Simulation summary

Q: What does r2SCAN+DMFT at 600 K with a fixed double counting give for Ta14NbRh (Cmmm)?
A: The share of the density of states projected onto magnetic ions at the poorer gap edge in dynamical mean-field theory (0 if there is no gap or a wide band sets it) is 0.00 %.

Task: estimate the r²SCAN result for Ca4Rh7Sb6 (Im-3m).
Answer: CIE L* 79, a* coordinate in CIELAB color space -1, CIE 1976 b* coordinate 3 and chroma (C*$_{ab}$) 3

Q: What does r²SCAN give for tetragonal Li-Rh-Pd-Tl compound Li4RhPdTl2 (P-4m2)?
A: The average partial charge on lithium by Bader partitioning is 0.86 e, the average partial charge on rhodium by Bader partitioning is -1.15 e, the average partial charge on palladium by Bader partitioning is -1.06 e and the average partial charge on thallium by Bader partitioning is -0.61 e.

Task: estimate the r²SCAN result for Hf$_{2}$Co$_{2}$Al (Immm, No. 71).
Answer: rigidity modulus 59.9 GPa, modulus of elasticity in tension 160 GPa, Poisson ratio 0.33, density 10.8 g/cm³, K 158 GPa and universal anisotropy factor A$_{U}$ 0.99

Q: What does r²SCAN give for CsBa$_{2}$Zn$_{2}$F$_{9}$ (R3m, No. 160)?
A: The per-atom electron population of the occupied F(2p) states is 5.8 and the occupied F 2p band center relative to the valence band maximum is -2.10 eV.

Task: estimate the r²SCAN result for Ba$_{2}$MgCdAu$_{4}$Zn$_{4}$ (C2/m, No. 12) (lattice fixed to that of Ba$_{2}$MgInAu$_{4}$Zn$_{4}$).
Answer: lowest optical phonon frequency at Γ (imaginary shown as negative) 43.84 cm⁻¹

Q: What does r²SCAN give for Ga$_{5}$Al$_{3}$ (C2/m, No. 12)?
A: The stiffness coefficient c$_{46}$ is 2.7 GPa.

Q: What does r2SCAN with HSE06 band edges give for a H interstitial (H$_{\mathrm{i}}$) in NaRhZrO$_{4}$ (Imma, No. 74)?
A: The unpaired-electron count n$_{unp}$ at a net charge of +1 is 0.00, the unpaired-electron count n$_{unp}$ at a net charge of 0 is 1 and the unpaired-electron count n$_{unp}$ at a net charge of -1 is 0.00.

Q: What does r²SCAN give for CaCuTeF (P4/nmm, No. 129)?
A: The Pugh's ratio B/G is 4.08, the longitudinal sound velocity is 3.90 km/s, the speed of sound (transverse waves) is 1.68 km/s, the v$_{m}$ is 1.89 km/s, the Debye temperature (Θ$_{D}$) is 212 K and the κ$_{L}$,min is 0.57 W m⁻¹ K⁻¹.

Q: What does r2SCAN+rVV10 give for an Y$_{2}$Se$_{3}$(001) slab (Fddd, No. 70) (YSe$_{2}$-terminated, with Y$_{2}$Se$_{2}$ beneath)?
A: The vertical relaxation of surface selenium (negative towards the centre of the slab) is 0.06 Å and the vertical relaxation of surface yttrium (negative towards the centre of the slab) is -0.23 Å.

Q: What does HSE give for Eu$_{2}$Co$_{3}$O$_{8}$ (C2/m, No. 12)?
A: The theoretical smallest valence-to-conduction band separation at the same k-point is 2.23 eV.

Task: estimate the GGA-PBEsol result for MgLi$_{2}$SiSe$_{2}$S$_{2}$ (C2, No. 5).
Answer: density 2.807 g/cm³, average nearest-neighbor distance ⟨d$_{NN}$⟩ 2.280 Å, a-axis lattice constant 12.40 Å, unit-cell parameter b 5.525 Å, c lattice constant 5.510 Å and lattice angle β of the conventional cell 115.3 degrees

Q: What does GGA-PBEsol give for the (101) surface of FeNi2Ge3 (Pnma)?
A: The specific surface energy is 1.70 J/m2.

Task: estimate the r2SCAN+rVV10 result for CoSi$_{2}$(111) [Fm$\bar{3}$m] on NdGa$_{2}$(0001) [P6/mmm].
Answer: work per unit area to separate the interface into two free surfaces 2.81 J/m2, smallest cross-interface atomic separation 2.80 Å and contact potential across the interface 1.63 eV

Q: What does r2SCAN+D3(BJ) give for a freestanding sheet of NiTeS (P3m1, No. 156) (number of layers: 1)?
A: The energy of cleavage is 0.84 J/m2.

Q: What does r2SCAN+rVV10 give for single-layer InSe contacted by Bi(0001)?
A: The unrelaxed interfacial cleavage energy is 0.249 J/m2, the vertical distance between the monolayer and the surface is 3.30 Å, the contact work function is 4.13 eV and the vacuum level change (sheet-covered minus bare surface) is 0.201 eV.

Q: What does r²SCAN give for Sr2CoRh2 (P-3m1)?
A: The highest magnetic moment on any atom is 2.06 μB, the μ_0M_s is 0.00 T, the abs((N_↑ − N_↓)/(N_↑ + N_↓)) at E$_{F}$ is 0.00 % and the FM stabilisation energy against the most favourable competing order is -16 meV per magnetic atom.

Q: What does HISS give for LaAlSn (P$\bar{6}$m2, No. 187)?
A: The density of states within about 0.2 eV of the Fermi energy is 0.136 states/eV per atom.

Q: What does r²SCAN give for Ca2MnNi3As4 (P-4m2)?
A: The logarithmic derivative of the magnetic moment with respect to volume is 0.50 and the K is 96.3 GPa.

Task: estimate the r²SCAN result for MgNiPd6 (P4/mmm).
Answer: cohesive energy 4.08 eV per atom and density 10.25 g/cm³

Q: What does r²SCAN give for Ba$_{2}$Zn$_{2}$AsPO (Cm, No. 8) (remark: without LO-TO splitting)?
A: The maximum zone-center phonon frequency (no LO-TO splitting) is 387 cm⁻¹.

Q: What does HSE06 + spin-orbit coupling give for Ca$_{3}$SiO (Pnma, No. 62)?
A: The conductivity-to-relaxation-time ratio (undoped, c direction, 300 K) is 8.7e-06 ×10¹⁸ per Ω m s, the conductivity-to-relaxation-time ratio (undoped, c direction, 600 K) is 0.013 ×10¹⁸ per Ω m s and the conductivity-to-relaxation-time ratio (undoped, c direction, 900 K) is 0.18 ×10¹⁸ per Ω m s.

Q: What does r²SCAN give for Fe$_{4}$NiPd$_{2}$Pt$_{2}$ (C2/m, No. 12)?
A: The per-atom electron population of the occupied Pt(5d) states is 9.1 and the mean energy of the filled platinum 5d states measured from the Fermi level is -3.83 eV.

Q: What does r²SCAN give for a Na$_{5}$VO$_{5}$(010) slab (Pbcm, No. 57) (O-terminated, with O and 3 Na beneath)?
A: The directionally averaged tensile surface stress is -0.4 N/m.